Simulation summary

When tetragonal Sc₅ZrCo₄ in P4/mmm is calculated with r²SCAN, the shear modulus is 53 GPa.

We ran r2SCAN+rVV10 on monoclinic Cs₃VO₃Se in P2₁/m and found that its shear modulus is 13.6 GPa, its Young's modulus is 34.6 GPa, its Poisson ratio is 0.28, its density is 4.56 g/cm³, its hydrostatic bulk modulus is 24.9 GPa and its universal anisotropy index is 0.29.

When tetragonal PbCu₂FeTe₄ in I4̄2m is calculated with r²SCAN, the shear modulus is 16 GPa and the Young's modulus is 42 GPa.

We ran r2SCAN+rVV10 on tetragonal MgIn₂Te₄ in P4̄2m and found that its shear modulus is 14.8 GPa, its Young's modulus is 38.1 GPa, its Poisson ratio is 0.29, its density is 5.16 g/cm³, its hydrostatic bulk modulus is 29.7 GPa and its universal anisotropy index is 1.2. In the lab, MgIn2Te4 (β-Cu2HgI4 type, I-42m) shows a density of 5.39 g/cm³.

We ran r2SCAN+rVV10 on monoclinic Y₂PdGe in P2₁/m and found that its shear modulus is 46 GPa and its Young's modulus is 117 GPa.

We ran r²SCAN on orthorhombic ScZr₂N₃ in Immm and found that its shear modulus is 173 GPa and its Young's modulus is 420 GPa.

We ran r2SCAN+rVV10 on cubic Mg₆Sb₃P in Ia3̄ and found that its shear modulus is 23 GPa and its Young's modulus is 60 GPa.

When monoclinic Ti₃Zn₄Al₂ in C2/m is calculated with r²SCAN, the shear modulus is 88.0 GPa, the Young's modulus is 212 GPa, the Poisson ratio is 0.20, the density is 5.58 g/cm³, the hydrostatic bulk modulus is 119 GPa and the universal anisotropy index is 0.05.

We ran r²SCAN on monoclinic Y₄PtPSe₂ in P2/m and found that its shear modulus is 39.5 GPa, its Young's modulus is 101 GPa, its Poisson ratio is 0.28, its density is 6.38 g/cm³, its hydrostatic bulk modulus is 77.7 GPa and its universal anisotropy index is 0.71.

We ran r2SCAN+rVV10 on Ga4SbAs3 in P-43m and found that its shear modulus is 43.4 GPa, its Young's modulus is 108 GPa, its Poisson ratio is 0.24, its density is 5.42 g/cm³, its hydrostatic bulk modulus is 68.7 GPa and its universal anisotropy index is 0.43.

We ran r2SCAN+rVV10 on monoclinic Ca₂(O₂)F₂ in C2/m and found that its shear modulus is 32 GPa and its Young's modulus is 86 GPa.

We ran r2SCAN+rVV10 on tetragonal KCdSb in P4/nmm and found that its shear modulus is 14.3 GPa, its Young's modulus is 36.5 GPa, its Poisson ratio is 0.28, its density is 4.82 g/cm³, its hydrostatic bulk modulus is 27.2 GPa and its universal anisotropy index is 0.62.

We ran r²SCAN on KPb2Cl5 in P21/c and found that its shear modulus is 12 GPa and its Young's modulus is 31 GPa. In experiments on it, the shear modulus is 11.1 GPa (G55, approximate) and the Young's modulus is 24.9 GPa (E2, approximate).

We ran r2SCAN+rVV10 on rhombohedral TaSeS in R3m and found that its shear modulus is 32.2 GPa, its Young's modulus is 79.8 GPa, its Poisson ratio is 0.24, its density is 7.74 g/cm³, its hydrostatic bulk modulus is 38.6 GPa and its universal anisotropy index is 4.5.

When hexagonal ThRu₃Si₂ in P6/mmm is calculated with r²SCAN, the shear modulus is 98.4 GPa, the Young's modulus is 255 GPa, the Poisson ratio is 0.30, the density is 10 g/cm³, the hydrostatic bulk modulus is 207 GPa and the universal anisotropy index is 0.48.

When orthorhombic Sc₃Pt₂In₃ in Cmcm is calculated with r²SCAN, the shear modulus is 25 GPa and the Young's modulus is 70 GPa.

When tetragonal SrGaBi₂ in P4/mmm is calculated with r2SCAN+rVV10, the shear modulus is 20.0 GPa, the Young's modulus is 52.0 GPa, the Poisson ratio is 0.30, the density is 8.20 g/cm³, the hydrostatic bulk modulus is 43.1 GPa and the universal anisotropy index is 0.31.

When rhombohedral Ru₄ZnSi₃ in R3̄m is calculated with r²SCAN, the shear modulus is 119 GPa and the Young's modulus is 310 GPa.

When hexagonal Ca₂Zn₆Sn₃ in P6̄2m is calculated with r²SCAN, the shear modulus is 24.8 GPa, the Young's modulus is 64.4 GPa, the Poisson ratio is 0.30, the density is 5.78 g/cm³, the hydrostatic bulk modulus is 52.9 GPa and the universal anisotropy index is 1.3.

When orthorhombic ZrTi₂O₆ in Pnma is calculated with r²SCAN, the shear modulus is 102 GPa and the Young's modulus is 268 GPa.

When rhombohedral Zn₂Ni₃SbO₈ in R3̄m is calculated with r2SCAN+U, the shear modulus is 69.8 GPa, the Young's modulus is 185 GPa, the Poisson ratio is 0.32, the density is 6.15 g/cm³, the hydrostatic bulk modulus is 173 GPa and the universal anisotropy index is 0.56.

We ran r²SCAN on YMnAl4 in F-43m and found that its shear modulus is 28 GPa and its Young's modulus is 75 GPa.

When BiCu2SbSe4 in Pmn21 is calculated with r2SCAN+D4, the shear modulus is 23 GPa and the Young's modulus is 59 GPa.

When Sc3Te in Cmcm is calculated with PBEsol, the shear modulus is 39 GPa and the Young's modulus is 98 GPa.